[r²SCAN+U] Cu2BeO3 (I-4m2): net magnetization μ₀M with unconstrained spin directions = 0.00 T, stabilisation of the most favourable collinear or non-collinear magnetic structure with respect to FM = 21 meV per magnetic atom